DFT results

Q: What does LDA give for BaLuTe2Br (space group P4/mmm)?
A: The unit cell volume is 171.2 Å³, the number of atoms in the cell is 5 and the volume per atom is 34.23 Å³.

Q: What does r²SCAN give for YAuO2 (space group P6_3/mmc)?
A: The unit cell volume (8 atoms) is 132.1 Å³.